## CsNaPbF6 (P312)
r²SCAN+rVV10 results
unit cell volume: 186.9 Å³
number of atoms in the cell: 9
volume per atom: 20.77 Å³

## monoclinic In-Sn compound InSn (C2/m, no. 12)
GGA-PBEsol results
unit cell volume: 103.4 Å³
number of formula units Z: 2

## orthorhombic La-Pt-Zn compound La3Pt4Zn4 (Immm, no. 71)
r²SCAN+rVV10 results
cell volume V (22 atoms): 442.2 Å³

## Bi5Sb3S12 (Pm)
PET-OMAD-S (machine-learned potential) results
unit cell volume: 478.3 Å³
number of formula units Z: 1

## rhombohedral V2Zr3CN4 (R-3m, no. 166)
LDA results
conventional cell volume (hexagonal axes): 310.9 Å³
number of formula units Z: 3

## triclinic AlIn2P2As (P1, no. 1)
HSE06 results
cell volume V (6 atoms): 147.3 Å³

## tetragonal Ta-Nb-Ru-Pt compound TaNbRu4Pt2 (I4/mmm, no. 139)
SevenNet-l3i5 (machine-learned potential) results
volume of the unit cell: 244.1 Å³
number of formula units Z: 2
volume per atom: 15.26 Å³

## hexagonal copper antimonide (Cu3Sb) (P6_3/mmc, no. 194)
r²SCAN+rVV10 results
conventional cell volume: 114.7 Å³
number of atoms in the cell: 8
volume per atom: 14.34 Å³

## Cs2Rb2PdTe2Cl2 (Cmcm)
r²SCAN+rVV10 results
unit cell volume: 1230 Å³
number of formula units Z: 4

## tetragonal B3Al2Sb5 (I-4m2, no. 119)
GGA-PBE results
cell volume V (Z = 2): 456.3 Å³
volume per atom: 22.82 Å³

## tetragonal Hf-Zr-In compound HfZrIn6 (P4/mmm, no. 123)
PET-MAD-S 1.6 (machine-learned potential) results
cell volume V: 353.0 Å³
number of formula units Z: 2

## Mg2HfPb (P4/mmm)
GGA-PBEsol results
unit cell volume (Z = 1): 85.51 Å³

## rhombohedral Au (R-3m, no. 166)
OFR2 results
cell volume (hexagonal axes, 9 atoms): 154.6 Å³

## tetragonal Al2Rh2Co2MnTi (P-4m2, no. 115)
r²SCAN results
unit cell volume: 103.5 Å³
number of formula units Z: 1

## trigonal Ti2Se3Te (P3m1, no. 156)
rev-vdW-DF2 results
cell volume V: 139.8 Å³
number of formula units Z: 1

## CsCl-type RbBr (Pm-3m, no. 221)
HSEsol results
unit cell volume (2 atoms): 67.54 Å³
volume per atom: 33.77 Å³

## hollandite Ti4KO8
r²SCAN results
unit cell volume (26 atoms): 304.7 Å³

## orthorhombic V-Ag compound VAg2 (Immm, no. 71)
GGA-PBEsol results
remark: not the ground state; doubtful
cell volume V (Z = 2): 91.99 Å³
volume per atom: 15.33 Å³

## orthorhombic WCs3PTe3 (Pnma, no. 62)
r²SCAN+rVV10 results
conventional cell volume (Z = 4): 1362 Å³

## orthorhombic Ru-Co-Pt-Ni compound Ru3CoPt2Ni2 (Pmmm, no. 47)
PET-OMat-S (machine-learned potential) results
cell volume: 105.6 Å³
number of atoms in the cell: 8

## trigonal strontium silver plutonium chloride (SrAgPuCl6) (P-31c, no. 163)
r²SCAN+U results
unit cell volume: 526.5 Å³
number of atoms in the cell: 18
volume per atom: 29.25 Å³

## monoclinic actinium zinc rhodium oxide (Ac2ZnRhO6) (P2_1/c, no. 14)
r²SCAN results
unit cell volume (20 atoms): 259.2 Å³
volume per atom: 12.96 Å³

## hexagonal potassium lead phosphide (KPbP) (P6_3mc, no. 186)
r²SCAN+rVV10 results
unit-cell volume (Z = 2): 183.5 Å³

## tetragonal rubidium yttrium cadmium nitride (RbYCdN2) (P-4m2, no. 115)
PET-MAD-S 1.6 (machine-learned potential) results
unit-cell volume: 118.6 Å³
number of formula units Z: 1

## Y2GaSi2 (Immm)
vdW-DF3-opt1 results
unit cell volume (Z = 2): 200.6 Å³

## Si3Ge5 (P-43m)
PET-OMAD-S (machine-learned potential) results
unit cell volume: 172.6 Å³
number of formula units Z: 1

## orthorhombic copper indium aluminum oxide (Cu2InAlO4) (Imm2, no. 44)
GGA-PBE results
volume of the conventional unit cell: 391.3 Å³
number of formula units Z: 4

## hexagonal calcium nickel silicide (CaNiSi2) (P6_3/mmc, no. 194)
r²SCAN results
unit cell volume (Z = 2): 137.7 Å³

## orthorhombic Ge8SiC (Imm2, no. 44)
PET-OMAD-S (machine-learned potential) results
unit-cell volume (Z = 2): 399.1 Å³
volume per atom: 19.95 Å³

## cubic Pd-In compound Pd3In (Pm-3m, no. 221)
LAK results
conventional cell volume (Z = 1): 69.66 Å³

## trigonal tin platinum selenide (SnPtSe4) (P-3m1, no. 164)
PBE+D3(BJ) results
unit cell volume: 135.1 Å³
number of atoms in the cell: 6

## cubic La-In compound LaIn3 (Pm-3m, no. 221)
PBE+D3(BJ) results
unit cell volume: 105.7 Å³
number of formula units Z: 1